Calculated properties

When LaIr$_{2}$Sb$_{2}$ (P4/nmm) is calculated with DFT (r2SCAN), the number of 5s electrons per antimony atom in filled states is 1.5, the barycentre of the filled part of the Sb 5s band referenced to the Fermi energy is -10.51 eV, the number of 5p electrons per antimony atom in filled states is 3.3 and the barycentre of the filled part of the Sb 5p band referenced to the Fermi energy is -4.35 eV.
When hydrogen in an interstitial position (H$_\text{i}$) in CaCuSb (P6$_{3}$/mmc) (at the allowed chemical potentials that minimize its formation energy) is calculated with r²SCAN with HSE06 band edges, the ΔE$_{f}$(q = 0) with the Fermi energy at the VBM is 0.70 eV and the ΔE$_{f}$(q = -1) with the Fermi energy at the VBM is 0.71 eV.
We ran DD-RSH-CAM with spin-orbit coupling on ordered GaSb$_{0.25}$As$_{0.75}$ (P$\bar{4}$3m) and found that its theoretical difference between the lowest direct and fundamental band gaps (E$_{dir}$ − E$_{g}$) in DD-RSH-CAM is 0.00 eV.
We ran DFT (r2SCAN) on Sm$_{2}$SCl$_{4}$ (C2/c) (absolute temperature 300 K) and found that its κ$_{L}$ along a is 0.89 W/(m·K), its κ$_{L}$,b is 1.0 W/(m·K) and its lattice thermal conductivity κ$_{l}$ in the c direction is 1.5 W/(m·K).
We ran r²SCAN with HSE06 band edges on an indium-on-cadmium substitution (InCd) in cadmium(II) oxide (Fm$\bar{3}$m) (at the allowed chemical potentials that minimize its formation energy) (remark: Its formation energy is below zero at every Fermi level, so either the crystal takes up this defect in bulk, or a competing phase that would limit it isn't listed) and found that its ΔE$_{f}$(q = +1) with the Fermi energy at the VBM is -2.14 eV and its ΔE$_{f}$(q = 0) with the Fermi energy at the VBM is -1.25 eV.
When USb$_{2}$O$_{6}$ (C2/m) (wavelength: 589) is calculated with hybrid DFT (HSE06), the n(589 nm, HSE06) is 2.23 and the HSE06 birefringence at 589 nm is 0.124.
When antisite nitrogen on the silicon sublattice (NSi) in SrSi$_{7}$N$_{10}$ (Pc) (2a site at (0.65, 0.38, 0.28)) is calculated with r²SCAN with HSE06 band edges (remark: further charges may be stable), the zero-phonon line energy E$_{ZPL}$ for capture of an electron by the defect with charge 0 is 2.69 eV, the Franck-Condon shift d$_{FC}$ for capture of an electron by a center of charge 0 is 0.90 eV, the mean phonon energy of the q → q − 1 electron-capture transition with q = 0 is 81 meV, the Huang–Rhys factor S (lower bound, electron capture, q = 0) is 11.1, the classical electron capture barrier for charge state 0 is 0.88 eV and the peak photon energy emitted if electron capture by the 0 charge state is radiative is 1.79 eV.
When NpCu4Al8 (I4/mmm) (+4.5% biaxial strain in the (001) plane) is calculated with PBEsol+SOC (remark: doubtful), the D(E) averaged from about 0.4 eV below to about 0.4 eV above E$_{F}$ is 0.794 states/eV per atom and the maximum local spin moment is 0.002 μ_B.
When Ta$_{2}$Au (Fmmm) is calculated with DFT (r2SCAN), the DOS at the Fermi level is 0.56 per eV per atom.
We ran hybrid DFT (HSE06) on the (110) surface of RbK2PdF5 (P4/mbm) (outermost layer a half-occupied layer of Rb2F2, subsurface K, from the bulk band edges) and found that its conduction band minimum below the vacuum level is 2.05 eV.
We ran DFT (r2SCAN) on Fe$_{7}$Ga$_{3}$ (C2/m) and found that its total magnetic moment per atom is 1.77 μ_B/atom.
We ran SCAN on Sc$_{2}$CdSi$_{2}$ (P4/mbm) and found that its ΔE$_{f}$ is -0.66 eV/atom.
When Na9LuSi4S12 (C2) is calculated with r²SCAN shifted to the HSE06 gap, the lowest photon energy with direct absorption coefficient α$_{dir}$ ≥ 1 μm⁻¹ is 4.10 eV, the theoretical absorption onset energy minus bandgap is 0.28 eV, the lowest photon energy with direct absorption coefficient α$_{dir}$ ≥ 10 μm⁻¹ is 4.85 eV, the optical absorption coefficient for vertical transitions at a wavelength of 589 nm is 0.00 per μm and the ideal PCE at 0.5 μm absorber thickness (direct transitions only) is 0.0 %.
When Y$_{2}$SiO$_{4}$S (Pbcm) (absolute temperature 300 K) is calculated with DFT (r2SCAN), the third-order anharmonic force in classically sampled thermal configurations as a percent of the harmonic force is 14, the Γ$_{4ph}$ as a percentage of Γ$_{total}$ for heat-carrying phonons is 4 and the percentage of lattice thermal conductivity from wave-like tunnelling is 11.
When Ba$_{8}$Ag$_{2}$Ge (Cm) is calculated with DFT (r2SCAN), the DOS at the Fermi level is 0.72 per eV per atom.
We ran DFT-LDA on CsRbSn2O3 (R-3m) (+1.2% shear strain between [1-100] and [0001]) and found that its direction-averaged hole mass m$_{h}$ (harmonic mean) is 0.165 m0, its strain energy is 0.180 meV/atom and its σ$_{shear}$ is 0.210 GPa.